CuAs3O8 in C2/m by r2SCAN => mean electron mass 0.75 m_e
Sn3PtS7Te in R3m, +1% uniaxial deformation along [0001] by PBEsol => mean electron mass 0.87 m_e
BiTa3O9 in P21/m by r2SCAN => mean electron mass 1.10 m_e
Cs2SrHgF6 in Fm-3m by r2SCAN => mean electron mass 0.71 m_e
CsBeScTe3 in Cmcm by r2SCAN+rVV10 => mean electron mass 0.71 m_e
Cs8AmO6 in R-3 by r2SCAN+rVV10 => mean electron mass 0.66 m_e
La2O(CN2)2 in C2/c by r2SCAN => mean electron mass 1.70 m_e
WOBr4 in I4, (001) plane strained biaxially by -2.25% by LDA (remark: doubtful) => mean electron mass 0.63 m_e
In3SbS6 in P21/m by HSE06 => mean electron mass 0.44 m_e
Y2O2Te in I4/mmm by r2SCAN => mean electron mass 1.60 m_e
BaY2NiO5 in Immm by r2SCAN+U => mean electron mass 0.79 m_e
NaTlCa2F8 in Pmmm by r2SCAN => mean electron mass 1.00 m_e
Ga2TeSe in P-3m1 by BEEF-vdW => mean electron mass 0.12 m_e
Ba2Cu7(AsO4)6 in P-1 by r2SCAN => mean electron mass 20.00 m_e
Eu2OsH6 in Fm-3m by r2SCAN => mean electron mass 1.20 m_e
Zn2SnGeAs4 in Pc, m/n superlattice, m = 2, n = 2 by r2SCAN (remark: doubtful: the gap is so narrow that the bands may be inverted) => mean electron mass 0.03 m_e
SrCrO(AsO4) in C2/c by r2SCAN+U => mean electron mass 2.00 m_e
ScGaY2N4 in Cmmm by r2SCAN => mean electron mass 0.30 m_e
CsSnSb in P63mc by TPSS => mean electron mass 0.35 m_e
C6H15ClN2S in P-1 by r2SCAN+rVV10 => mean electron mass 8.90 m_e
Li3NbO4 in C2/m by r2SCAN => mean electron mass 1.30 m_e
NaBa3SbO6 in R-3c by r2SCAN => mean electron mass 0.46 m_e
CsSrTiF6 in Imma by r2SCAN+U => mean electron mass 10.00 m_e
C2H10BN in P21/c by rVV10 => mean electron mass 1.57 m_e
Pb3HgSTe3 in R3m by mTASK => mean electron mass 0.21 m_e
AlTc3O12 in R3c by r2SCAN => mean electron mass 8.90 m_e
BeCu2SiS4 in Aem2 by r2SCAN => mean electron mass 0.46 m_e
Fr2RbAlCl6 in Fm-3m by r2SCAN+rVV10 => mean electron mass 0.38 m_e
ordered CdS0.25Se0.75 in Pmm2 by BLYP+D3(BJ) => mean electron mass 0.07 m_e
Cs3OF in P21/m by r2SCAN+rVV10 => mean electron mass 0.49 m_e
PbTl2Se2O8 in R-3m by TM => mean electron mass 0.61 m_e
Cs2MnF4 in I4/mmm by r2SCAN (remark: not the ground state) => mean electron mass 0.44 m_e